HfZrS4 (space group P-4m2) was studied in LDA, where its unit cell volume (6 atoms) equals 116.7 Å³.
Within GGA-PBEsol, Fe3PdSb4 (space group P63/mmc) is found to have a cell volume (Z = 2) of 281.4 Å³.
SrTe$_{2}$O$_{7}$ (space group Imma) was studied in r²SCAN, where its volume of the unit cell (Z = 4) equals 553.6 Å³.
Within GGA-PBEsol, Ti6InBi (space group Pm-3) is found to have a unit-cell volume of 141.5 Å³ and a number of formula units Z of 1.
Within r²SCAN, CaYZn (space group Cm) is found to have a unit cell volume of 169.5 Å³ and a number of atoms in the cell of 6.
Within r²SCAN, Ti3Ir4Zn (space group Pmma) is found to have a unit-cell volume (16 atoms) of 232.8 Å³.
Within r2SCAN+U, CaFe$_{7}$O$_{12}$ (space group Immm) is found to have a unit cell volume (Z = 2) of 414.8 Å³.
LiNa$_{2}$BN$_{2}$ (space group I4/mmm) was studied in GGA-PBEsol, where its unit-cell volume equals 160.7 Å³ and its number of formula units Z equals 2.
Na$_{3}$Ca(CO$_{3}$)(PO$_{4}$) (space group P2$_{1}$/m) was studied in r²SCAN, where its volume of the unit cell equals 325.3 Å³, its number of atoms in the cell equals 26 and its volume per atom equals 12.51 Å³.
Within EAM (force field), Ag$_{3}$Cu (space group I4/mmm) is found to have a unit cell volume of 128.2 Å³ and a number of atoms in the cell of 8.
Within HSE, Sr2LaNbO6 (space group I4/m) is found to have a unit cell volume (Z = 2) of 302.3 Å³.
SnPI (space group P3m1) was studied in PBE+D3(BJ), where its volume of the unit cell (3 atoms) equals 83.85 Å³.